Simulation summary

At the r2SCANh level, orthorhombic barium iodide (space group #62) shows a unit cell volume of 517.6 Å³ and a number of atoms in the cell of 12.
According to HSE06 hybrid DFT, tetragonal Pb₂AlBiO₆ (space group #87) has a unit cell volume (20 atoms) of 253.8 Å³.